[r2SCAN] columbite-type CdV2O6: electron effective mass along the c axis = 2.1 m0, conduction-band effective mass along b = 3.1 m0, effective mass of electrons along the crystallographic a axis = 9.4 m0
[r2SCAN] Sr3OS2 (space group C2/c): electron effective mass m_e* at 12° to [10−1] = 0.42 m0, conduction-band effective mass along b = 0.71 m0, electron effective mass m_e* at 16° to [101] = 1.0 m0